## Ni2Pd (space group Immm, #71)
DFT-PBEsol results
average current spin polarisation with electron–phonon scattering alone: 79 %
maximum spin polarization of the phonon-limited current over all directions: 81 %
unsigned mean current spin polarisation with phonon scattering alone: 79 %
phonon-limited resistivity along the most conductive direction at 300 K: 2.26 μΩ·cm